Simulation summary

When CuGd4LiO7 in C2/m is calculated with PBE+U, the volume of the conventional unit cell is 360.9 Å³ and the number of atoms in the cell is 26.

We ran DFT-PBEsol on LaCo2Ge2 in I4/mmm and found that its volume of the conventional unit cell is 165.4 Å³ and its number of atoms in the cell is 10.

When CdH2O2 in P31m is calculated with r2SCAN+D4, the volume of the conventional unit cell is 149.7 Å³ and the number of atoms in the cell is 15.

We ran r2SCAN+D3(BJ)-ATM on I5Na2Rb3 in Immm and found that its volume of the conventional unit cell is 813.6 Å³, its number of formula units Z is 2 and its volume per atom is 40.68 Å³.

We ran vdW-DF-cx on rock-salt SeSr and found that its volume of the conventional unit cell is 240.5 Å³ and its number of formula units Z is 4.

When In4P3Sb in Amm2 is calculated with optPBE-vdW, the volume of the conventional unit cell (16 atoms) is 467.2 Å³ and the volume per atom is 29.20 Å³.

We ran mBEEF on Al3InPSb3 in R3m and found that its volume of the conventional unit cell (hexagonal axes, 24 atoms) is 675.7 Å³.

We ran DFT-r2SCAN on Au4CaCuGa2 in R-3m and found that its volume of the conventional unit cell (hexagonal axes, Z = 3) is 444.7 Å³.

When AsSeSn2 in I41/amd is calculated with r2SCAN+rVV10, the volume of the conventional unit cell is 400.5 Å³, the number of atoms in the cell is 16 and the volume per atom is 25.03 Å³.

When C3Hf4N in R-3m is calculated with DFT-r2SCAN, the volume of the conventional unit cell (hexagonal axes) is 295.2 Å³, the number of formula units Z is 3 and the volume per atom is 12.30 Å³.

We ran DFT-HSE06 on La11LuGa20O48 in F222 and found that its volume of the conventional unit cell (Z = 4) is 4016 Å³.

When CN3O2Ti6 in C2/m is calculated with DFT-r2SCAN, the volume of the conventional unit cell (24 atoms) is 233.0 Å³ and the volume per atom is 9.710 Å³.